Computed values

According to r²SCAN, CuHg2InTe4 [I-42m] has a cell volume V (16 atoms) of 525.0 Å³.